DFT results

* K₂PbO₂ (space group P1̄, No. 2), (011̄) facet, terminated by 2 K, with K₂PbO₃ beneath: r²SCAN tensile surface stress τ averaged over in-plane directions 0.3 N/m
* Sr₂₁In₈Pb₇ (space group Fm3̄m, No. 225), (100) facet, Pb-terminated, with 4 In beneath: r²SCAN tensile surface stress τ averaged over in-plane directions -0.2 N/m
* C₆H₅Br₃Se (space group C2/c, No. 15), (010) facet, terminated by 2 H, with 2 H, 4 C, C₂H₂, C₂H₂ and 4 C beneath: r2SCAN+rVV10 tensile surface stress τ averaged over in-plane directions 0.0 N/m
* Gd₂Re₃B₆ (space group C2/c, No. 15), (111̄) facet, B-terminated, with Gd beneath: r²SCAN tensile surface stress τ averaged over in-plane directions 2.8 N/m